Calculated properties

trigonal LiYMo₃O₈ (P3m1, #156) by r2SCAN+U => hole effective mass in the ab plane 4.4 mₑ, effective hole mass along the crystallographic c axis 17 mₑ
fluorite-type NiSi₂, biaxially strained by +2.4% in the (111) plane by LDA => lowest optical-branch frequency at the BZ center (negative for an imaginary mode) 280.9 1/cm
tetragonal Ho₂Be₂SiO₇ (P-42₁m, #113), n-type conduction by r2SCAN + SOC => S at carrier concentration 1e+18 cm⁻³ and T = 900 K -573 μV K⁻¹, S at carrier concentration 1e+19 cm⁻³ and T = 900 K -376 μV K⁻¹, S at carrier concentration 1e+20 cm⁻³ and T = 900 K -189 μV K⁻¹, S at carrier concentration 1e+21 cm⁻³ and T = 900 K -62 μV K⁻¹
chalcopyrite ZnGeAs₂ (I-42d, #122), 2 GPa by rev-vdW-DF2 => lowest optical-branch frequency at the BZ center (negative for an imaginary mode) 68.80 1/cm
monoclinic Pd₈Cu₃ (C2/m, #12) by r2SCAN => stiffness matrix element C11 249 GPa, stiffness matrix element C12 161 GPa, stiffness matrix element C13 127 GPa, stiffness matrix element C22 208 GPa, stiffness matrix element C23 162 GPa, stiffness matrix element C33 243 GPa
GeB3 (Imma) by r2SCAN + SOC => intrinsic Saa(900 K) -234 μV K⁻¹, undoped b-axis Seebeck coefficient at 900 K -860 μV K⁻¹, intrinsic Seebeck coefficient along the c axis at 900 K -82 μV K⁻¹
monoclinic Pt₅Pd₂Zn (C2/m, #12) by TM => N(E) within ~0.4 eV of EF 0.994 states/eV per atom
hexagonal CeMgPt (P-62m, #189) by r2SCAN => ε′(633 nm) -6.0, imaginary part of the relative permittivity at 633 nm 17
Sc3Te2S2 (C2/m) by r2SCAN => N(E) within ~0.2 eV of EF 0.312 states/eV per atom
monoclinic TlB₃O₅ (C2/c, #15) by HSE06 => computed direct band gap 4.71 eV, computed band gap in the presence of spin-orbit coupling 4.46 eV, computed smallest direct gap including spin–orbit coupling (SOC) 4.46 eV
rhombohedral Zr₂VAl₃ (R-3m, #166) by PET-OMat-S (machine-learned potential) => bulk modulus B0 105 GPa
hexagonal Y₃Mg₃AuZn₂ (P-62m, #189) by r2SCAN => abs. cross section per particle volume (small sphere in water, 400–700 nm) 24 μm²/μm³, abs. cross section per particle volume (small sphere in water, 700–1350 nm) 5.4 μm²/μm³
monoclinic Na₃Ba₂NpSe₆ (C2/m, #12) by r2SCAN+rVV10 shifted to the HSE06 gap => computed E_onset − Eg 0.20 eV, optical absorption edge at 10 μm⁻¹ (direct transitions only) 1.69 eV, α_dir(589 nm) 9.4 per μm, ideal solar cell efficiency for a 0.5 μm thick absorber with direct absorption only 26.1 %
triclinic C₅H₁₆Cl₂MgO₉P₂ (P-1, #2) by r2SCAN + SOC => spin splitting of the valence band 0.00 meV, linear-in-k valence-band spin-splitting parameter 0.00 eV Å, SOC-induced conduction-band spin splitting 0.00 meV, CB spin-splitting coefficient α 0.00 eV Å
monoclinic HfV₃O₉ (Cc, #9) by r2SCAN+U => formation energy per atom -2.69 eV per atom
trigonal Sn₂AsTe (P-3m1, #164) by r2SCAN+rVV10 => bulk modulus B0 56 GPa
monoclinic RbScCr₂O₈ (C2/m, #12), n-type conduction by HSE06 + SOC => S at carrier concentration 1e+18 cm⁻³ and T = 300 K -572 μV K⁻¹, S at carrier concentration 1e+19 cm⁻³ and T = 300 K -375 μV K⁻¹, S at carrier concentration 1e+20 cm⁻³ and T = 300 K -188 μV K⁻¹, S at carrier concentration 1e+21 cm⁻³ and T = 300 K -66 μV K⁻¹
tetragonal Zn₁₁Sn (I4₁/amd, #141) by r2SCAN => average QTAIM charge of Zn -0.04 e, average QTAIM charge of Sn 0.40 e
Ba14SrIr (Imm2) by r2SCAN => net spin moment μS from a spin-orbit calculation 0.20 μB per formula unit
rhombohedral Sc₂NiZn₃ (R-3m, #166) by r2SCAN => formation energy per atom -0.41 eV per atom
K2SrZnBi2 (Pmc21) by r2SCAN+rVV10 => size of the Zn NMR quadrupolar coupling CQ 6.07 MHz, highest Zn NQR frequency 1.65 MHz
trigonal Sr₆Rh₂Ag (P-31m, #162) by r2SCAN => interband contribution to ε2 at 3 eV 4.8, interband contribution to ε2 at 5 eV 1.8
tetragonal Zr₆RhPt (I4/mmm, #139) by r2SCAN => resistivity × MFP, worst axis 15.6 ×10⁻¹⁶ Ω m²
orthorhombic La₄AsP₃ (Cmmm, #65) by r2SCAN+rVV10 => abs. cross section per particle volume (small sphere in water, 400–700 nm) 10 μm²/μm³, abs. cross section per particle volume (small sphere in water, 700–1350 nm) 4.7 μm²/μm³